DFT results

According to HSE06, ordered MgSe<sub>0.5</sub>S<sub>0.5</sub> (R-3m) has a theoretical band gap of 2.89 eV.

At the r²SCAN level, Hf<sub>2</sub>CeN<sub>4</sub> (Cmcm) shows an interband onset of 0.97 eV, a sunlight absorbed by an opaque piece of 63 %, a daylight through a 10 nm film of 34 %, a width of hyperbolic range of 0.00 eV and a mean interband ε2 from 800 to 2500 nm of 2.6.

According to r²SCAN, RhZn<sub>3</sub>K<sub>2</sub>F<sub>12</sub> (C2/m) has a resistivity times mean free path along worst axis of 578 ×10⁻¹⁶ Ω m² and a spin polarisation of current of -24 %.

According to r²SCAN+rVV10, a random alloy of Cd0.636Zn0.364Se (P63mc) has an energy of formation of -0.75 eV/atom.

According to r²SCAN with HSE06 band edges, P<sub>O</sub> in Si<sub>2</sub>ON<sub>2</sub> (disilicon dinitride oxide) (Cmc2<sub>1</sub>) (defect formation energy minimized over growth conditions) has a formation energy with Fermi level at valence band top (charge 0) of 2.63 eV and a formation energy with Fermi level at valence band top (charge -1) of 5.68 eV.

At the r²SCAN level, MgSeO<sub>4</sub> (magnesium selenate) (I-4) shows a volume of 18.5 Å³/atom.

According to r²SCAN+SOC, electron carriers in AsSe<sub>2</sub> (C2/m) (remark: The undoped crystal's own electrons and holes change the coefficient by 10 μV/K or more up to 10¹⁹ per cm³ at 900 K, and the second set's often at heavier doping and lower temperature too. Those values hang on the gap, and on giving electrons and holes the same relaxation time. r2SCAN usually makes a gap too narrow. HSE06 gives these bands a gap of 1.06 eV) has a Seebeck coefficient at 600 K (doping 1e+18 per cm³) of -605 μV/K, a Seebeck coefficient at 600 K (doping 1e+19 per cm³) of -416 μV/K, a Seebeck coefficient at 600 K (doping 1e+20 per cm³) of -227 μV/K and a Seebeck coefficient at 600 K (doping 1e+21 per cm³) of -74 μV/K.

At the HSE06 level, PdSeS (P2<sub>1</sub>2<sub>1</sub>2<sub>1</sub>) shows an electronic permittivity of 10.5, a refractive index of 3.25, a birefringence of 1.098, a reflectance below the gap of 0.280 and an electronic polarisability of 11.2 Å³ per formula unit.

At the r²SCAN+rVV10 level, Bi<sub>3</sub>Sr<sub>6</sub>O<sub>2</sub>(1 0 3) (I4/mmm) (outermost layer Bi, subsurface 2 Sr) shows a tensile surface stress averaged over directions of 0.4 N/m.

According to r²SCAN, Zr3Ti3Au2 (Pmm2) has a resistivity times mean free path along worst axis of 22.4 ×10⁻¹⁶ Ω m².

At the r²SCAN level, Zn<sub>2</sub>Au<sub>2</sub>Sr (Fmmm) shows a lattice constant a of 6.014 Å, a lattice constant b of 6.044 Å, a lattice constant c of 11.73 Å, a density of 9.536 g/cm³, a mean distance to the nearest neighbour of 2.761 Å and a mean distance from Au to its 5 nearest neighbours of 2.660 Å.

According to r²SCAN, Ag<sub>3</sub>WNbTa (Pm) has an energy of formation of 0.48 eV/atom.

According to r²SCAN+rVV10, amorphous Hf-Y-Al-O (cation ratio Hf:Y:Al = 45:28:27) (remark: a learned potential made the glass) has a harmonic heat capacity (500 K) of 0.429 J/(g K) and a harmonic heat capacity (600 K) of 0.445 J/(g K).

According to r²SCAN+rVV10, C<sub>4</sub>H<sub>14</sub>CdCl<sub>4</sub>N<sub>2</sub>(0 0 1) (P2<sub>1</sub>/c) (outermost layer HCl, subsurface H, from the bulk band edges) has a surface electron affinity of 3.23 eV.

According to r²SCAN+U, TiMnSr<sub>3</sub>O<sub>7</sub> (I4mm) (at a temperature of 300 K) has a cubic forces at classical thermal displacements percent of harmonic of 14, a four phonon percent of heat carrying phonons scattering of 9 and a tunnelling percent of conductivity of 10.

At the r²SCAN level, Nb5Zn (P4/mmm) shows an interband ε2 (0.5 eV) of 94, an interband ε2 (0.75 eV) of 69, an interband ε2 (1 eV) of 51, an interband ε2 (1.25 eV) of 43, an interband ε2 (1.5 eV) of 38 and an interband ε2 (2 eV) of 25.